Calculations on cubic GeTe (Fm-3m) with DFT-PBE yield a conventional cell volume of 215.8 Å³ and a number of atoms in the cell of 8.
Calculations on Rb2VBr6 (I4/mmm) with r²SCAN+U+rVV10 yield a unit cell volume of 552.2 Å³ and a number of atoms in the cell of 18.
With hybrid DFT (HSE06), we obtain for NaNbS2 (P-6m2) a unit-cell volume of 70.99 Å³ and a number of formula units Z of 1.
Calculations on La3YO8 (Cm) with MACE-MPA-0 (machine-learned potential) yield a unit cell volume of 360.3 Å³, a number of atoms in the cell of 24 and a volume per atom of 15.01 Å³.
With PET-OMAD-S (machine-learned potential), we obtain for GaAl2PBi2 (P3m1) a unit cell volume (6 atoms) of 166.4 Å³.
Calculations on La2TiZnBiAsO2 (I212121) with DFT-PBEsol yield a volume of the unit cell (32 atoms) of 644.5 Å³ and a volume per atom of 20.14 Å³.
Calculations on Na2BaZrS4 (I-42d) with DFT (r2SCAN) yield a unit cell volume (Z = 4) of 834.6 Å³.
With MACE-MPA-0 (machine-learned potential), we obtain for GeZn6O7 (C2/m) a volume of the unit cell of 298.8 Å³ and a number of atoms in the cell of 28.
With r²SCAN+U, we obtain for Er2VO5 (Pnma) a cell volume V (Z = 4) of 410.6 Å³ and a volume per atom of 12.83 Å³.
With r²SCANh, we obtain for Ca2AlNbO6 (Fm-3m) a unit cell volume (Z = 4) of 447.5 Å³ and a volume per atom of 11.19 Å³.
Calculations on TiSi15S32 (I-4) with B3LYP yield a unit cell volume (96 atoms) of 2330 Å³ and a volume per atom of 24.27 Å³.
With r²SCAN+U, we obtain for Ca2MnAlO5 (Pnma) a cell volume of 430.9 Å³ and a number of atoms in the cell of 36.
With PET-OMAD-S (machine-learned potential), we obtain for In3P2As (P3m1) a cell volume V of 158.0 Å³, a number of atoms in the cell of 6 and a volume per atom of 26.33 Å³.
Calculations on Ti5WGa4 (P4/mmm) with DFT (r2SCAN) yield a unit-cell volume (Z = 1) of 157.1 Å³.
With PET-MAD-S 1.6 (machine-learned potential), we obtain for AlInPAs (Cm) a volume of the unit cell of 194.3 Å³, a number of atoms in the cell of 8 and a volume per atom of 24.29 Å³.
Calculations on InBiSe2 (C2/m) with DFT (r2SCAN) yield a volume of the conventional unit cell (16 atoms) of 494.2 Å³.
Calculations on Gd3RbNa2S6 (C2/m) with SevenNet-l3i5 (machine-learned potential) yield a cell volume V (Z = 2) of 613.9 Å³.
With r²SCAN+rVV10, we obtain for Hg6S3SeTe2 (P3m1) a volume of the unit cell (12 atoms) of 348.5 Å³.
With MACE-MPA-0+D3(BJ) (machine-learned potential), we obtain for BaSr2TeS2 (Cc) a unit cell volume (24 atoms) of 770.0 Å³.
Calculations on Ba2SbTe5 (I4mm) with r²SCAN+rVV10 yield a unit cell volume of 601.9 Å³ and a number of formula units Z of 2.
With DFT (r2SCAN), we obtain for wurtzite-derived Mg2SbN3 a conventional cell volume (Z = 4) of 324.0 Å³.
With DFT (LDA), we obtain for MgSiAs2 (Pna2_1) a unit cell volume (Z = 4) of 368.0 Å³ and a volume per atom of 23.00 Å³.
With rev-vdW-DF2, we obtain for CsTmZnTe3 (Cmcm) a unit cell volume of 839.0 Å³ and a number of formula units Z of 4.
Calculations on PdHg2 (C2/m) with DFT-PBEsol yield a unit cell volume of 225.2 Å³ and a number of formula units Z of 4.